Calculated properties

When Y2NBi in P4/nmm (+2% biaxial strain in the (110) plane) is calculated with TM, the density of states within about 0.2 eV of the Fermi level is 0.094 states/eV per atom, the energy relative to the unstrained cell is 9.817 meV/atom and the mean in-plane stress, positive in tension is 3.448 GPa.
We ran optB86b-vdW on MgHf2Au3 in P4/mmm and found that its density of states within about 0.2 eV of the Fermi level is 0.768 states/eV per atom.
We ran WC on ordered Zr0.5Ti0.5NbSi in P4mm and found that its density of states within about 0.2 eV of the Fermi level is 0.501 states/eV per atom.
When Y2ScAg in P4mm is calculated with hybrid DFT (HSE06), the density of states within about 0.2 eV of the Fermi level is 1.083 states/eV per atom and the mean Fermi velocity is 2.779 10⁵ m/s.
When the (010) surface plane of Hf2NiGeSi in C2/m (7.7 Å thick film) is calculated with BEEF-vdW, the density of states within about 0.2 eV of the Fermi level is 0.776 states/eV per atom.
We ran optB86b-vdW on infinite-layer CaCuO2 (biaxially strained by -0.8% in the (110) plane) and found that its density of states within about 0.2 eV of the Fermi level is 0.179 states/eV per atom, its mean Fermi velocity is 6.598 10⁵ m/s, its energy relative to the unstrained cell is 1.429 meV/atom and its mean in-plane stress, positive in tension is -2.224 GPa.
When La2Ru2PbSi in P4mm is calculated with optB88-vdW, the density of states within about 0.2 eV of the Fermi level is 0.888 states/eV per atom.
When La2Cu2I in P-6m2 is calculated with HISS, the density of states within about 0.2 eV of the Fermi level is 0.617 states/eV per atom.
We ran DFT (PBEsol) on CoCu3Ni4 in P4/mmm and found that its density of states within about 0.2 eV of the Fermi level is 1.045 states/eV per atom, its spin polarisation near the Fermi level is -35.55 % and its largest spin moment on one atom is 1.643 μB.
When WAg2Ni in Pmmm is calculated with DFT-LDA, the density of states within about 0.2 eV of the Fermi level is 0.796 states/eV per atom and the mean Fermi velocity is 3.185 10⁵ m/s.
We ran hybrid DFT (HSE06) on TaIrRhZn in I-4m2 and found that its density of states within about 0.2 eV of the Fermi level is 0.226 states/eV per atom and its mean Fermi velocity is 8.646 10⁵ m/s.
We ran DFT (PBEsol) on SmNi3B2 in P6/mmm and found that its density of states within about 0.2 eV of the Fermi level is 1.595 states/eV per atom, its spin polarisation near the Fermi level is 67.30 % and its largest spin moment on one atom is 5.387 μB.